K2Pd(SO4)2 in P-1 by r2SCAN → isochoric heat capacity CV at T = 50 K 62 J/(mol K), isochoric heat capacity CV at T = 100 K 120 J/(mol K), isochoric heat capacity CV at T = 200 K 182 J/(mol K), isochoric heat capacity CV at T = 298 K 222 J/(mol K), isochoric heat capacity CV at T = 600 K 283 J/(mol K), isochoric heat capacity CV at T = 1000 K 307 J/(mol K)
UAgBa₃S₆ in R-3c by r²SCAN+rVV10 → isochoric heat capacity CV at T = 50 K 110 J/(mol K), isochoric heat capacity CV at T = 100 K 189 J/(mol K), isochoric heat capacity CV at T = 200 K 244 J/(mol K), isochoric heat capacity CV at T = 298 K 260 J/(mol K), isochoric heat capacity CV at T = 600 K 271 J/(mol K), isochoric heat capacity CV at T = 1000 K 273 J/(mol K)
RbFeS₂O₈ in P-3 by r²SCAN+U → isochoric heat capacity CV at T = 50 K 48 J/(mol K), isochoric heat capacity CV at T = 100 K 98 J/(mol K), isochoric heat capacity CV at T = 200 K 160 J/(mol K), isochoric heat capacity CV at T = 298 K 198 J/(mol K), isochoric heat capacity CV at T = 600 K 258 J/(mol K), isochoric heat capacity CV at T = 1000 K 282 J/(mol K)
AgAsSeS in Pm by r2SCAN → isochoric heat capacity CV at T = 50 K 46.0 J/(mol K), isochoric heat capacity CV at T = 100 K 72.8 J/(mol K), isochoric heat capacity CV at T = 200 K 90.0 J/(mol K), isochoric heat capacity CV at T = 298 K 94.8 J/(mol K), isochoric heat capacity CV at T = 600 K 98.4 J/(mol K), isochoric heat capacity CV at T = 1000 K 99.2 J/(mol K)
MnTe in F-43m by r²SCAN+rVV10 → isochoric heat capacity CV at T = 50 K 21.8 J/(mol K), isochoric heat capacity CV at T = 100 K 36.6 J/(mol K), isochoric heat capacity CV at T = 200 K 45.8 J/(mol K), isochoric heat capacity CV at T = 298 K 48.0 J/(mol K), isochoric heat capacity CV at T = 600 K 49.4 J/(mol K), isochoric heat capacity CV at T = 1000 K 49.8 J/(mol K); vs expt.: MnTe (P63/mmc): heat capacity 17.49 cal/(mol K) (298 K)
In₂ScBiO₆ in R3 by r2SCAN → isochoric heat capacity CV at T = 50 K 36 J/(mol K), isochoric heat capacity CV at T = 100 K 91 J/(mol K), isochoric heat capacity CV at T = 200 K 169 J/(mol K), isochoric heat capacity CV at T = 298 K 204 J/(mol K), isochoric heat capacity CV at T = 600 K 236 J/(mol K), isochoric heat capacity CV at T = 1000 K 245 J/(mol K)
Zn₂MoO₇Te in P2₁ by r2SCAN → isochoric heat capacity CV at T = 50 K 51 J/(mol K), isochoric heat capacity CV at T = 100 K 109 J/(mol K), isochoric heat capacity CV at T = 200 K 176 J/(mol K), isochoric heat capacity CV at T = 298 K 211 J/(mol K), isochoric heat capacity CV at T = 600 K 253 J/(mol K), isochoric heat capacity CV at T = 1000 K 266 J/(mol K)
V₃Sr₂O₉ in Cc by r²SCAN+U → isochoric heat capacity CV at T = 50 K 52 J/(mol K), isochoric heat capacity CV at T = 100 K 125 J/(mol K), isochoric heat capacity CV at T = 200 K 214 J/(mol K), isochoric heat capacity CV at T = 298 K 262 J/(mol K), isochoric heat capacity CV at T = 600 K 318 J/(mol K), isochoric heat capacity CV at T = 1000 K 337 J/(mol K)
LiMgAlF6 in P321 by r2SCAN → isochoric heat capacity CV at T = 50 K 14.4 J/(mol K), isochoric heat capacity CV at T = 100 K 58.5 J/(mol K), isochoric heat capacity CV at T = 200 K 135.9 J/(mol K), isochoric heat capacity CV at T = 298 K 173.7 J/(mol K), isochoric heat capacity CV at T = 600 K 209.7 J/(mol K), isochoric heat capacity CV at T = 1000 K 218.7 J/(mol K)
NbO₂ in P-1 by r2SCAN → isochoric heat capacity CV at T = 50 K 6.6 J/(mol K), isochoric heat capacity CV at T = 100 K 20.7 J/(mol K), isochoric heat capacity CV at T = 200 K 44.1 J/(mol K), isochoric heat capacity CV at T = 298 K 56.7 J/(mol K), isochoric heat capacity CV at T = 600 K 69.3 J/(mol K), isochoric heat capacity CV at T = 1000 K 72.9 J/(mol K); vs expt.: NbO2 (I41/a): heat capacity 57.45 J/(mol K) (single crystal, 298 K)
SmBS₃ in Pna2₁ by r2SCAN → isochoric heat capacity CV at T = 50 K 26.5 J/(mol K), isochoric heat capacity CV at T = 100 K 58.0 J/(mol K), isochoric heat capacity CV at T = 200 K 88.0 J/(mol K), isochoric heat capacity CV at T = 298 K 102.0 J/(mol K), isochoric heat capacity CV at T = 600 K 117.0 J/(mol K), isochoric heat capacity CV at T = 1000 K 121.5 J/(mol K)
GdY7O12 in I212121 by r2SCAN → isochoric heat capacity CV at T = 50 K 50 J/(mol K), isochoric heat capacity CV at T = 100 K 160 J/(mol K), isochoric heat capacity CV at T = 200 K 328 J/(mol K), isochoric heat capacity CV at T = 298 K 404 J/(mol K), isochoric heat capacity CV at T = 600 K 472 J/(mol K), isochoric heat capacity CV at T = 1000 K 488 J/(mol K)
α-Y₂NCl₃ by r2SCAN → isochoric heat capacity CV at T = 50 K 37.8 J/(mol K), isochoric heat capacity CV at T = 100 K 82.8 J/(mol K), isochoric heat capacity CV at T = 200 K 119.4 J/(mol K), isochoric heat capacity CV at T = 298 K 133.2 J/(mol K), isochoric heat capacity CV at T = 600 K 145.2 J/(mol K), isochoric heat capacity CV at T = 1000 K 148.2 J/(mol K)
beta-AlGaO₃ by r2SCAN → isochoric heat capacity CV at T = 50 K 6.0 J/(mol K), isochoric heat capacity CV at T = 100 K 24.5 J/(mol K), isochoric heat capacity CV at T = 200 K 61.0 J/(mol K), isochoric heat capacity CV at T = 298 K 85.0 J/(mol K), isochoric heat capacity CV at T = 600 K 112.0 J/(mol K), isochoric heat capacity CV at T = 1000 K 119.5 J/(mol K)
BaAgSb in P63/mmc by r²SCAN+rVV10 → isochoric heat capacity CV at T = 50 K 44.1 J/(mol K), isochoric heat capacity CV at T = 100 K 64.2 J/(mol K), isochoric heat capacity CV at T = 200 K 71.7 J/(mol K), isochoric heat capacity CV at T = 298 K 73.5 J/(mol K), isochoric heat capacity CV at T = 600 K 74.4 J/(mol K), isochoric heat capacity CV at T = 1000 K 74.7 J/(mol K)
Ir₃Ba₂O₉ in I23 by r2SCAN → isochoric heat capacity CV at T = 50 K 56 J/(mol K), isochoric heat capacity CV at T = 100 K 118 J/(mol K), isochoric heat capacity CV at T = 200 K 216 J/(mol K), isochoric heat capacity CV at T = 298 K 270 J/(mol K), isochoric heat capacity CV at T = 600 K 325 J/(mol K), isochoric heat capacity CV at T = 1000 K 340 J/(mol K)